| Compound | Space group | Theory | ΔE (vs. Pn-3m phase) [meV atom⁻¹] |
|---|---|---|---|
| Cu₂O | P4₃2₁2 | SevenNet-0 (machine-learned potential) | 35.46 |